## TaNb2C3 (space group #190)
TM results
remark: doubtful: the cell and its end members may not have kept one structure
ΔH_mix relative to TaC (P-62m) and NbC (P-62m): -15.23 meV/atom